1. Os contact to BeTe(110): r²SCAN with HSE06 band edges (remark: this method failed a lab check: a barrier's change between two contacts on one III–V crystal; this method failed a lab check: a barrier's change between two nitrides or other such compounds on Si or Ge) n-type Schottky barrier 1.46 eV, p-type Schottky barrier 0.949 eV
2. ordered Mo₀.₅W₀.₅O₃ [P4/n, tetragonal]: AM05 (remark: doubtful) directionally averaged hole effective mass (harmonic mean) 1.798 m_e